Formula, Symmetry, Case, Method, Remark, Result
zirconium trisulfide, "P21/m, No. 11", "phosphorus atom occupying a sulfur lattice site, site 2e at 0.03 0.25 0.83", r2SCAN+rVV10 with HSE06 band edges, -, "E_ZPL (hole capture, initial charge -1) 1.26 eV; reorganization energy for hole capture by the q = -1 defect 0.27 eV; avg. phonon energy (h⁺ capture at q = -1) 34 meV; lower bound on the Huang–Rhys factor S for hole capture in charge state -1 7.8; classical barrier height Eb for nonradiative h⁺ capture at q = -1 0.93 eV; vertical emission energy for radiative hole capture by the -1 state 1.00 eV"
Ca4NiO6, "R-3c, No. 167", calcium on the nickel site, r2SCAN with HSE06 band edges, further charges may be stable, "0–0 transition energy for electron capture starting from charge state -1 1.79 eV; relaxation energy for electron capture in charge state -1 0.62 eV; ⟨ħω⟩ (e⁻ capture, initial q = -1) 47 meV; lower bound on the HR factor for electron capture at charge -1 13.2; classical CC-diagram barrier to nonradiative electron trapping by a defect of charge -1 0.54 eV; photoluminescence peak energy for radiative recombination of a conduction-band electron with the defect in charge state -1 1.17 eV"
Ba4TiN4, "P-1, No. 2", "missing nitrogen atom, site 2i at 0.08 0.64 0.14", r2SCAN with HSE06 band edges, further charges may be stable, "0–0 transition energy for electron capture starting from charge state +2 0.97 eV; relaxation energy for electron capture in charge state +2 0.30 eV; ⟨ħω⟩ (e⁻ capture, initial q = +2) 43 meV; lower bound on the HR factor for electron capture at charge +2 7.0; classical CC-diagram barrier to nonradiative electron trapping by a defect of charge +2 0.38 eV; photoluminescence peak energy for radiative recombination of a conduction-band electron with the defect in charge state +2 0.67 eV"
β-potassium carbonate, -, interstitial oxygen, r2SCAN with HSE06 band edges, -, "E_ZPL (hole capture, initial charge -2) 3.35 eV; reorganization energy for hole capture by the q = -2 defect 1.17 eV; avg. phonon energy (h⁺ capture at q = -2) 54 meV; lower bound on the Huang–Rhys factor S for hole capture in charge state -2 21.5; classical barrier height Eb for nonradiative h⁺ capture at q = -2 1.01 eV; vertical emission energy for radiative hole capture by the -2 state 2.17 eV"
ZnSO4, Pnma, "O vacancy, site 8d at 0.12 0.07 0.33", r2SCAN with HSE06 band edges, "further charges may be stable; By its imaginary polar vibration the perfect crystal would distort at 0 K, and these numbers are for the undistorted form", 0–0 transition energy for electron capture starting from charge state +2 3.76 eV; classical CC-diagram barrier to nonradiative electron trapping by a defect of charge +2 0.00 eV
CsCdP3O9, Pnma, Cd on Cs's site, r2SCAN with HSE06 band edges, -, "E_ZPL (hole capture, initial charge 0) 3.76 eV; reorganization energy for hole capture by the q = 0 defect 1.89 eV; avg. phonon energy (h⁺ capture at q = 0) 40 meV; lower bound on the Huang–Rhys factor S for hole capture in charge state 0 46.9; classical barrier height Eb for nonradiative h⁺ capture at q = 0 0.46 eV; vertical emission energy for radiative hole capture by the 0 state 1.87 eV"
BaAu2SnS4, "C2221, No. 20", hydrogen interstitial, r2SCAN+rVV10 with HSE06 band edges, -, "E_ZPL (hole capture, initial charge 0) 0.80 eV; reorganization energy for hole capture by the q = 0 defect 0.38 eV; vertical emission energy for radiative hole capture by the 0 state 0.42 eV; emission FWHM at room temperature for hole capture in charge state 0 0.41 eV"
brannerite cadmium metavanadate, -, interstitial cadmium, r2SCAN with HSE06 band edges, further charges may be stable, "E_ZPL (hole capture, initial charge +1) 2.47 eV; reorganization energy for hole capture by the q = +1 defect 0.51 eV; avg. phonon energy (h⁺ capture at q = +1) 75 meV; lower bound on the Huang–Rhys factor S for hole capture in charge state +1 6.8; classical barrier height Eb for nonradiative h⁺ capture at q = +1 1.86 eV; vertical emission energy for radiative hole capture by the +1 state 1.95 eV"
LiMg2RuH7, P63/mmc, interstitial Ru, r2SCAN with HSE06 band edges, -, "E_ZPL (hole capture, initial charge +1) 2.79 eV; reorganization energy for hole capture by the q = +1 defect 0.77 eV; avg. phonon energy (h⁺ capture at q = +1) 132 meV; classical barrier height Eb for nonradiative h⁺ capture at q = +1 1.33 eV; vertical emission energy for radiative hole capture by the +1 state 2.02 eV; emission FWHM at room temperature for hole capture in charge state +1 0.75 eV"
ordered Sc0.25Ga0.75N, "Cm, No. 8", missing scandium atom, r2SCAN with HSE06 band edges, further charges may be stable, "E_ZPL (hole capture, initial charge -1) 1.83 eV; reorganization energy for hole capture by the q = -1 defect 0.30 eV; avg. phonon energy (h⁺ capture at q = -1) 53 meV; lower bound on the Huang–Rhys factor S for hole capture in charge state -1 5.7; classical barrier height Eb for nonradiative h⁺ capture at q = -1 1.92 eV; vertical emission energy for radiative hole capture by the -1 state 1.53 eV"
stibnite antimony trisulfide, -, "missing antimony atom, site 4c at 0.03 0.25 0.17", r2SCAN+rVV10 with HSE06 band edges, further charges may be stable, 0–0 transition energy for electron capture starting from charge state +3 1.58 eV; relaxation energy for electron capture in charge state +3 1.23 eV
Hf3O3N2, Cm, "C on N's site, site 2a at 0.62 0 0.69", r2SCAN with HSE06 band edges, further charges may be stable, "0–0 transition energy for electron capture starting from charge state 0 3.11 eV; relaxation energy for electron capture in charge state 0 0.75 eV; ⟨ħω⟩ (e⁻ capture, initial q = 0) 54 meV; lower bound on the HR factor for electron capture at charge 0 14.0; photoluminescence peak energy for radiative recombination of a conduction-band electron with the defect in charge state 0 2.36 eV"
Sr2Zr3O8, C2/m, interstitial Sr, r2SCAN with HSE06 band edges, further charges may be stable, "E_ZPL (hole capture, initial charge +1) 4.51 eV; reorganization energy for hole capture by the q = +1 defect 1.01 eV; avg. phonon energy (h⁺ capture at q = +1) 63 meV; lower bound on the Huang–Rhys factor S for hole capture in charge state +1 16.2; classical barrier height Eb for nonradiative h⁺ capture at q = +1 3.02 eV; vertical emission energy for radiative hole capture by the +1 state 3.50 eV"
ordered Mg0.125Cd0.875O, "P3m1, No. 156", "missing oxygen atom, site 1b at 1/3 2/3 0.89", r2SCAN with HSE06 band edges, "further charges may be stable; Its formation energy is below zero at every Fermi level, so either the crystal takes up this defect in bulk, or a competing phase that would limit it isn't listed", "E_ZPL (hole capture, initial charge 0) 0.93 eV; reorganization energy for hole capture by the q = 0 defect 0.37 eV; avg. phonon energy (h⁺ capture at q = 0) 28 meV; lower bound on the Huang–Rhys factor S for hole capture in charge state 0 13.5; classical barrier height Eb for nonradiative h⁺ capture at q = 0 0.21 eV; vertical emission energy for radiative hole capture by the 0 state 0.56 eV"
beta-gallium oxide, "C2/m, No. 12", "zinc atom occupying a gallium lattice site, site 4i at 0.09 0 0.29", r2SCAN with HSE06 band edges, further charges may be stable, "0–0 transition energy for electron capture starting from charge state 0 2.70 eV; relaxation energy for electron capture in charge state 0 1.07 eV; ⟨ħω⟩ (e⁻ capture, initial q = 0) 54 meV; lower bound on the HR factor for electron capture at charge 0 19.9; classical CC-diagram barrier to nonradiative electron trapping by a defect of charge 0 0.62 eV; photoluminescence peak energy for radiative recombination of a conduction-band electron with the defect in charge state 0 1.63 eV"
SrGaTaO5, C2/c, Si on Ga's site, r2SCAN with HSE06 band edges, further charges may be stable, "E_ZPL (hole capture, initial charge 0) 4.79 eV; reorganization energy for hole capture by the q = 0 defect 0.82 eV; avg. phonon energy (h⁺ capture at q = 0) 90 meV; lower bound on the Huang–Rhys factor S for hole capture in charge state 0 9.1; classical barrier height Eb for nonradiative h⁺ capture at q = 0 4.79 eV; vertical emission energy for radiative hole capture by the 0 state 3.97 eV"